DFT results

According to GGA-PBEsol, Al3GaAs2PSb (space group Pm) has a volume of the conventional unit cell of 189.3 Å³, a number of formula units Z of 1 and a volume per atom of 23.66 Å³.
At the HSE06+D3(BJ) level, C6H6Br2As2O (space group P-1) shows a volume of the conventional unit cell (34 atoms) of 502.8 Å³ and a volume per atom of 14.79 Å³.
At the GGA-PBE level, Sn2CuAu (space group P-3m1) shows a volume of the conventional unit cell (4 atoms) of 85.86 Å³.
According to GGA-PBEsol, gold has a volume of the conventional unit cell (4 atoms) of 67.74 Å³.
At the GGA-PBEsol level, Cu3Au-type Ir3Nb shows a volume of the conventional unit cell (Z = 1) of 58.48 Å³.
At the PET-MAD-S 1.6 (machine-learned potential) level, Ga2InPt3La3 (space group Amm2) shows a volume of the conventional unit cell (Z = 2) of 406.8 Å³ and a volume per atom of 22.60 Å³.
According to MACE-MPA-0+D3(BJ) (machine-learned potential), Cu2Al2SeSTe2 (space group C2) has a volume of the conventional unit cell of 371.6 Å³ and a number of atoms in the cell of 16.
At the PET-MAD-S 1.6 (machine-learned potential) level, BaPbF2Cl2 (space group R-3m) shows a volume of the conventional unit cell (hexagonal axes) of 464.3 Å³, a number of formula units Z of 3 and a volume per atom of 25.79 Å³.